Calculated properties

## NbV2O7 (No. 205)
DFT-r2SCAN results
Nb atomic magnetic moment μ(Nb): 0.13 μ_B
V atomic magnetic moment μ(V): 0.26 μ_B